Task: estimate the r2SCAN result for orthorhombic Ca2Pd2Si in Fdd2.
Answer: energy above the convex hull 0.0 meV per atom, energy of cohesion 4.24 eV per atom, electronic DOS g(EF) 0.25 per eV per atom, γ_band 3.00 mJ/(mol K²) and density ρ 5.08 g/cm^3

Task: estimate the r2SCAN+rVV10 result for monoclinic CrMo2Se4S2 in Pc.
Answer: energy above the convex hull 93 meV per atom, energy of cohesion 4.36 eV per atom, electronic DOS g(EF) 0.20 per eV per atom, γ_band 4.23 mJ/(mol K²) and density ρ 5.93 g/cm^3

Q: What does r2SCAN give for monoclinic PtAg2Au6 in C2/m?
A: The energy above the convex hull is 22 meV per atom, the energy of cohesion is 3.58 eV per atom, the electronic DOS g(EF) is 0.29 per eV per atom, the γ_band is 6.21 mJ/(mol K²), the density ρ is 17.13 g/cm^3 and the spin-orbit-corrected formation energy per atom is -0.031 eV per atom.

Q: What does r2SCAN give for Y8RhPd2 in C2/m?
A: The energy above the convex hull is 59 meV per atom, the energy of cohesion is 4.71 eV per atom, the electronic DOS g(EF) is 0.88 per eV per atom, the γ_band is 23.0 mJ/(mol K²) and the density ρ is 5.91 g/cm^3.

Experimentally, Re (P63/mmc) has a cohesive energy of 186 kcal/mol (300 K), a Sommerfeld coefficient of 2.3 mJ/(mol K²) (hex) and a density of 21 g/cm³ (hcp, 293 K).
Task: estimate the r2SCAN result for hcp Re in P63/mmc.
Answer: energy above the convex hull 0.0 meV per atom, energy of cohesion 7.54 eV per atom, electronic DOS g(EF) 0.71 per eV per atom, γ_band 1.68 mJ/(mol K²) and density ρ 21.04 g/cm^3

Task: estimate the r2SCAN result for BaCu2Ge in Pmmn.
Answer: energy above the convex hull 60 meV per atom, energy of cohesion 3.73 eV per atom, electronic DOS g(EF) 0.25 per eV per atom, γ_band 2.32 mJ/(mol K²) and density ρ 6.42 g/cm^3

Task: estimate the r2SCAN result for monoclinic PdPt3Si4 in Pm.
Answer: energy above the convex hull 0.0 meV per atom, energy of cohesion 5.63 eV per atom, electronic DOS g(EF) 0.23 per eV per atom, γ_band 4.40 mJ/(mol K²), density ρ 11.12 g/cm^3 and spin-orbit-corrected formation energy per atom -0.634 eV per atom

Q: What does r2SCAN give for Sc4GaSnN2 in P-6m2?
A: The energy above the convex hull is 72 meV per atom, the energy of cohesion is 5.35 eV per atom, the electronic DOS g(EF) is 0.43 per eV per atom, the γ_band is 8.16 mJ/(mol K²), the density ρ is 5.04 g/cm^3 and the spin-orbit-corrected formation energy per atom is -1.372 eV per atom.

Task: estimate the r2SCAN result for tetragonal Ba2CuZn4Ga3 in P-4m2.
Answer: energy above the convex hull 72 meV per atom, energy of cohesion 2.54 eV per atom, electronic DOS g(EF) 0.40 per eV per atom, γ_band 9.3 mJ/(mol K²) and density ρ 6.24 g/cm^3

Task: estimate the r2SCAN result for tetragonal Ti2VGe2 in P4/mbm.
Answer: energy above the convex hull 71 meV per atom, energy of cohesion 4.97 eV per atom, electronic DOS g(EF) 0.51 per eV per atom, γ_band 6.00 mJ/(mol K²) and density ρ 6.29 g/cm^3

Task: estimate the r2SCAN result for tetragonal Co2MoSi in P4/mmm.
Answer: energy above the convex hull 108 meV per atom, energy of cohesion 5.15 eV per atom, electronic DOS g(EF) 0.54 per eV per atom, γ_band 5.08 mJ/(mol K²) and density ρ 8.72 g/cm^3

Q: What does r2SCAN+rVV10 give for monoclinic Sn4SbTe2Se in P2/m?
A: The energy above the convex hull is 40 meV per atom, the energy of cohesion is 3.27 eV per atom, the electronic DOS g(EF) is 0.42 per eV per atom, the γ_band is 7.92 mJ/(mol K²), the density ρ is 6.58 g/cm^3 and the spin-orbit-corrected formation energy per atom is -0.216 eV per atom.